DFT results

r2SCAN gives hexagonal Cs2SnGe3O9 (No. 176) a unit cell volume (Z = 2) of 487.2 Å³.
r2SCAN gives orthorhombic LiMnNp2O8 (No. 65) a cell volume (Z = 2) of 289.0 Å³.
PBEsol gives β-BeO a cell volume V (8 atoms) of 56.81 Å³ and a volume per atom of 7.101 Å³.
PBEsol predicts that tetragonal CdCN2 (No. 122) has a unit-cell volume of 534.7 Å³, a number of atoms in the cell of 32 and a volume per atom of 16.71 Å³.
BLYP gives hexagonal LiBa4Ta3O12 (No. 186) a cell volume (40 atoms) of 590.4 Å³.
PBEsol predicts that tetragonal CaCoSb2 (No. 129) has a unit-cell volume of 178.3 Å³ and a number of atoms in the cell of 8.
PET-MAD-S 1.6 (machine-learned potential) predicts that orthorhombic InGaTe2H2 (No. 25) has a volume of the unit cell of 117.4 Å³ and a number of formula units Z of 1.
r2SCAN+rVV10 predicts that monoclinic InTe5 (No. 8) has a unit cell volume of 375.4 Å³ and a number of atoms in the cell of 12.
r2SCAN predicts that hexagonal NaGaAsH (No. 186) has a unit cell volume of 148.1 Å³ and a number of formula units Z of 2.
r2SCAN predicts that orthorhombic Ta4B3 (No. 63) has a unit cell volume (Z = 4) of 343.8 Å³.
r2SCAN predicts that BiOF (R-3m) has a volume of the conventional unit cell (hexagonal axes, 18 atoms) of 278.6 Å³.
PBEsol predicts that CaZnSeTe (R3m) has a cell volume (hexagonal axes) of 293.4 Å³, a number of formula units Z of 3 and a volume per atom of 24.45 Å³.
PET-OMAD-S (machine-learned potential) predicts that wurtzite ZnS has a volume of the unit cell of 76.90 Å³, a number of atoms in the cell of 4 and a volume per atom of 19.23 Å³.
vdW-DF3-opt1 gives tetragonal BePbSb2 (No. 122) a cell volume (Z = 4) of 457.4 Å³.
rev-vdW-DF2 gives orthorhombic Mn2SiO4 (No. 62) a unit cell volume of 323.1 Å³ and a number of atoms in the cell of 28.
r2SCAN+rVV10 predicts that monoclinic AuSiNS (No. 4) has a unit-cell volume (Z = 4) of 245.6 Å³.